DFT results

Al$_2$CuAg (P3m1, #156) by GGA-PBE → cell volume (Z = 1) 62.55 Å³
AlSc$_2$N$_3$ (I4/mmm, #139) by GGA-PBEsol → cell volume (12 atoms) 124.1 Å³
Ga$_6$InP$_7$ (Imm2, #44) by GFN1-xTB (tight binding) → cell volume 638.6 Å³, number of formula units Z 2
Ta6V2Pd (Immm) by HSE06 hybrid DFT → cell volume (18 atoms) 299.4 Å³
ordered Hg$_{0.5}$Zn$_{0.5}$S$_{0.5}$Se$_{0.5}$ (P3m1, #156) by GGA-PBE → cell volume 302.4 Å³, number of atoms in the cell 12, volume per atom 25.20 Å³
MoTi$_3$Si$_4$ (Pm, #6) by GGA-PBEsol → cell volume 114.3 Å³, number of formula units Z 1
Mn$_6$TiGe$_6$ (P-62m, #189) by r2SCAN meta-GGA → cell volume 221.9 Å³, number of atoms in the cell 13
SnIn$_2$F$_4$ (I4/mmm, #139) by vdW-DF-cx → cell volume 262.8 Å³, number of atoms in the cell 14
LaLuO3 (P3m1) by MACE-MPA-0 (machine-learned potential) → cell volume (5 atoms) 73.37 Å³
LaPd2Al2 (P4/nmm) by PET-OMAD-S (machine-learned potential) → cell volume (10 atoms) 192.1 Å³, volume per atom 19.21 Å³
ordered Mg$_{0.5}$Cd$_{0.5}$Te$_{0.25}$S$_{0.75}$ (Pmn2$_1$, #31) by r²SCAN+rVV10 → cell volume (16 atoms) 415.5 Å³
Pt2ZnSn4 (R-3m) by OFR2 → cell volume (hexagonal axes, 21 atoms) 449.9 Å³
ordered Ga$_{0.6}$Al$_{0.4}$P$_{0.6}$As$_{0.4}$ (R3m, #160) by GGA-PBEsol → cell volume (hexagonal axes) 636.8 Å³, number of atoms in the cell 30
CuPdZr$_2$ (P4/mmm, #123) by BEEF-vdW → cell volume (4 atoms) 73.43 Å³, volume per atom 18.36 Å³
SrMgO2 (P4/nmm) by rigid-ion Morse (force field) → cell volume 112.9 Å³, number of atoms in the cell 8, volume per atom 14.12 Å³
Ag$_5$CaBa$_{12}$ (Immm, #71) by r2SCAN meta-GGA → cell volume 1722 Å³, number of formula units Z 2
La2Rh3Si (R-3m) by r2SCAN meta-GGA → cell volume (hexagonal axes, Z = 3) 333.7 Å³
ZrGe$_2$O$_6$ (P-31m, #162) by WC → cell volume 94.41 Å³, number of formula units Z 1
NbTaC$_2$ (R-3m, #166) by PET-MAD-S 1.6 (machine-learned potential) → cell volume (hexagonal axes) 134.6 Å³, number of formula units Z 3
ScYO$_3$ (Imma, #74) by r2SCAN meta-GGA → cell volume (20 atoms) 250.2 Å³
β-InSe (P63/mmc) by PBE+D3(BJ) → cell volume 233.9 Å³, number of atoms in the cell 8
chalcopyrite Ga$_{0.5}$Al$_{0.5}$P by HSE06 hybrid DFT → cell volume (16 atoms) 327.6 Å³
AlIn$_4$P$_4$As (Cm, #8) by GGA-PBEsol → cell volume 496.1 Å³, number of formula units Z 2, volume per atom 24.81 Å³
Zn$_3$SrO$_4$ (P2/c, #13) by r²SCAN+rVV10 → cell volume 215.4 Å³, number of atoms in the cell 16, volume per atom 13.46 Å³